At the r2SCAN level, hexagonal MgFe6Ge6 (P6/mmm, no. 191) (remark: without LO-TO splitting) shows an ω_max(Γ) of 316 cm-1.
At the PBEsol level, monoclinic Mg4Se3Te (Cm, no. 8) (remark: without LO-TO splitting) shows an ω_max(Γ) of 303 cm-1.